1. Ba5In4Te4S7 (No. 44): r²SCAN+SOC undoped Seebeck coefficient with scattering by density of states (900 K) -808 μV/K
2. PrAsS (Pnma): r²SCAN+SOC (remark: The undoped crystal's own electrons and holes change the coefficient by 10 μV/K or more up to 10¹⁸ per cm³ at 300 K, up to 10¹⁹ at 600 K and up to 10²⁰ at 900 K, and the second set's often at heavier doping and lower temperature too. Those values, of which some even have their sign reversed, hang on the gap, and on giving electrons and holes the same relaxation time. r2SCAN usually makes a gap too narrow. In the DFT code and without spin-orbit coupling, HSE06 gives these bands a gap of 0.05 eV) undoped Seebeck coefficient with scattering by density of states (300 K) -30 μV/K, undoped Seebeck coefficient with scattering by density of states (600 K) -6 μV/K, undoped Seebeck coefficient with scattering by density of states (900 K) 1 μV/K
3. Cu2ZnSiSe3S (No. 8): r²SCAN+SOC (remark: The undoped crystal's own electrons and holes change the coefficient by 10 μV/K or more up to 10¹⁸ per cm³ at 900 K, and the second set's often at heavier doping and lower temperature too. Those values hang on the gap, and on giving electrons and holes the same relaxation time. r2SCAN usually makes a gap too narrow. HSE06 gives these bands a gap of 1.75 eV) undoped Seebeck coefficient with scattering by density of states (600 K) -826 μV/K, undoped Seebeck coefficient with scattering by density of states (900 K) -537 μV/K
4. Ge3Te2Se (No. 59): r²SCAN+SOC (remark: The undoped crystal's own electrons and holes change the coefficient by 10 μV/K or more up to 10¹⁹ per cm³ at 600 K and up to 10²⁰ at 900 K, and the second set's often at heavier doping and lower temperature too. Those values hang on the gap, and on giving electrons and holes the same relaxation time. r2SCAN usually makes a gap too narrow. HSE06 gives these bands a gap of 0.44 eV) undoped Seebeck coefficient with scattering by density of states (900 K) 155 μV/K
5. TaNiTe5 (No. 63): r²SCAN+SOC (remark: The undoped crystal's own electrons and holes change the coefficient by 10 μV/K or more up to 10²¹ per cm³ at 300 K, up to 10²¹ at 600 K and up to 10²¹ at 900 K, and the second set's often at heavier doping and lower temperature too. Those values, of which some even have their sign reversed, hang on the overlap, and on giving electrons and holes the same relaxation time. r2SCAN can close a real gap. HSE06 gives these bands no gap) undoped Seebeck coefficient with scattering by density of states (300 K) -1 μV/K, undoped Seebeck coefficient with scattering by density of states (600 K) -3 μV/K, undoped Seebeck coefficient with scattering by density of states (900 K) -8 μV/K
6. Cu2ZnSiTe3S (No. 8): HSE06+SOC undoped Seebeck coefficient with scattering by density of states (600 K) -578 μV/K, undoped Seebeck coefficient with scattering by density of states (900 K) -453 μV/K
7. Ba3P4 (No. 43): HSE06+SOC undoped Seebeck coefficient with scattering by density of states (600 K) -266 μV/K, undoped Seebeck coefficient with scattering by density of states (900 K) -340 μV/K
8. 1T-SnSeS: r²SCAN+SOC (remark: The undoped crystal's own electrons and holes change the coefficient by 10 μV/K or more up to 10¹⁸ per cm³ at 900 K, and the second set's often at heavier doping and lower temperature too. Those values hang on the gap, and on giving electrons and holes the same relaxation time. r2SCAN usually makes a gap too narrow. HSE06 gives these bands a gap of 1.48 eV) undoped Seebeck coefficient with scattering by density of states (600 K) -708 μV/K, undoped Seebeck coefficient with scattering by density of states (900 K) -571 μV/K
9. MgCdSn2P4 (No. 82): HSE06+SOC undoped Seebeck coefficient with scattering by density of states (900 K) -941 μV/K
10. Ag2PdP2O7 (No. 15): r²SCAN+SOC (remark: The undoped crystal's own electrons and holes change the coefficient by 10 μV/K or more up to 10¹⁸ per cm³ at 900 K, and the second set's often at heavier doping and lower temperature too. Those values hang on the gap, and on giving electrons and holes the same relaxation time. r2SCAN usually makes a gap too narrow. HSE06 gives these bands a gap of 3.13 eV) undoped Seebeck coefficient with scattering by density of states (900 K) -422 μV/K
11. 2H-MoS2: r²SCAN+SOC (remark: The undoped crystal's own electrons and holes change the coefficient by 10 μV/K or more up to 10¹⁸ per cm³ at 900 K, and the second set's often at heavier doping and lower temperature too. Those values hang on the gap, and on giving electrons and holes the same relaxation time. r2SCAN usually makes a gap too narrow. HSE06 gives these bands a gap of 1.46 eV) undoped Seebeck coefficient with scattering by density of states (600 K) 729 μV/K, undoped Seebeck coefficient with scattering by density of states (900 K) 511 μV/K
12. NdZnSbO (No. 129): r²SCAN+SOC (remark: The undoped crystal's own electrons and holes change the coefficient by 10 μV/K or more up to 10¹⁸ per cm³ at 300 K, up to 10¹⁹ at 600 K and up to 10²⁰ at 900 K, and the second set's often at heavier doping and lower temperature too. Those values, of which some even have their sign reversed, hang on the gap, and on giving electrons and holes the same relaxation time. r2SCAN usually makes a gap too narrow. In the DFT code and without spin-orbit coupling, HSE06 gives these bands a gap of 0.83 eV) undoped Seebeck coefficient with scattering by density of states (300 K) -275 μV/K, undoped Seebeck coefficient with scattering by density of states (600 K) -206 μV/K, undoped Seebeck coefficient with scattering by density of states (900 K) -165 μV/K
13. Bi2Se3 (No. 12): r²SCAN+SOC (remark: The undoped crystal's own electrons and holes change the coefficient by 10 μV/K or more up to 10¹⁹ per cm³ at 600 K and up to 10²⁰ at 900 K, and the second set's often at heavier doping and lower temperature too. Those values, of which some even have their sign reversed, hang on the gap, and on giving electrons and holes the same relaxation time. r2SCAN usually makes a gap too narrow. HSE06 gives these bands a gap of 0.57 eV) undoped Seebeck coefficient with scattering by density of states (300 K) -637 μV/K, undoped Seebeck coefficient with scattering by density of states (600 K) -342 μV/K, undoped Seebeck coefficient with scattering by density of states (900 K) -235 μV/K
14. SmN (No. 225): DFT-HSE06 undoped Seebeck coefficient with scattering by density of states (600 K) -472 μV/K, undoped Seebeck coefficient with scattering by density of states (900 K) -346 μV/K
15. Tb2O2Te (No. 139): DFT-HSE06 undoped Seebeck coefficient with scattering by density of states (900 K) 466 μV/K
16. BaCu2SnS4 (No. 152): r²SCAN+SOC (remark: The undoped crystal's own electrons and holes change the coefficient by 10 μV/K or more up to 10¹⁹ per cm³ at 900 K, and the second set's often at heavier doping and lower temperature too. Those values, of which some even have their sign reversed, hang on the gap, and on giving electrons and holes the same relaxation time. r2SCAN usually makes a gap too narrow. HSE06 gives these bands a gap of 1.60 eV) undoped Seebeck coefficient with scattering by density of states (600 K) -622 μV/K, undoped Seebeck coefficient with scattering by density of states (900 K) -405 μV/K
17. In2GeTe4 (No. 121): HSE06+SOC undoped Seebeck coefficient with scattering by density of states (300 K) -464 μV/K, undoped Seebeck coefficient with scattering by density of states (600 K) -251 μV/K, undoped Seebeck coefficient with scattering by density of states (900 K) -178 μV/K
18. CaP (P-62m): r²SCAN+SOC (remark: The undoped crystal's own electrons and holes change the coefficient by 10 μV/K or more up to 10¹⁸ per cm³ at 600 K and up to 10¹⁹ at 900 K, and the second set's often at heavier doping and lower temperature too. Those values, of which some even have their sign reversed, hang on the gap, and on giving electrons and holes the same relaxation time. r2SCAN usually makes a gap too narrow. HSE06 gives these bands a gap of 0.97 eV) undoped Seebeck coefficient with scattering by density of states (300 K) -64 μV/K, undoped Seebeck coefficient with scattering by density of states (600 K) -16 μV/K, undoped Seebeck coefficient with scattering by density of states (900 K) 32 μV/K
19. Sc2Mo3Si4 (No. 62): r²SCAN+SOC (remark: The undoped crystal's own electrons and holes change the coefficient by 10 μV/K or more up to 10²¹ per cm³ at 300 K, up to 10²¹ at 600 K and up to 10²¹ at 900 K, and the second set's often at heavier doping and lower temperature too. Those values, of which some even have their sign reversed, hang on the overlap, and on giving electrons and holes the same relaxation time. HSE06 gives these bands no gap) undoped Seebeck coefficient with scattering by density of states (300 K) -12 μV/K, undoped Seebeck coefficient with scattering by density of states (600 K) -36 μV/K, undoped Seebeck coefficient with scattering by density of states (900 K) -34 μV/K
20. KPt2Se3 (R-3m): HSE06+SOC undoped Seebeck coefficient with scattering by density of states (900 K) -781 μV/K
21. alpha-Na2MgPb: HSE06+SOC undoped Seebeck coefficient with scattering by density of states (300 K) 10 μV/K, undoped Seebeck coefficient with scattering by density of states (600 K) 16 μV/K
22. Sr3ZnSb2O9 (No. 164): r²SCAN+SOC undoped Seebeck coefficient with scattering by density of states (900 K) -793 μV/K
23. ordered Mg0.5Hg0.5S (No. 156): r²SCAN+SOC (remark: The undoped crystal's own electrons and holes change the coefficient by 10 μV/K or more up to 10¹⁸ per cm³ at 900 K, and the second set's often at heavier doping and lower temperature too. Those values hang on the gap, and on giving electrons and holes the same relaxation time. r2SCAN usually makes a gap too narrow. HSE06 gives these bands a gap of 1.72 eV) undoped Seebeck coefficient with scattering by density of states (600 K) -933 μV/K, undoped Seebeck coefficient with scattering by density of states (900 K) -616 μV/K
24. kesterite Cu2ZnGeTe4: HSE06+SOC undoped Seebeck coefficient with scattering by density of states (300 K) -260 μV/K, undoped Seebeck coefficient with scattering by density of states (600 K) -135 μV/K, undoped Seebeck coefficient with scattering by density of states (900 K) -78 μV/K